DFT results

Sr3Mg2Al4 (space group C2/m)
functional: r²SCAN
permittivity at 633 nm (ε1): -2.5
permittivity at 633 nm (ε2): 18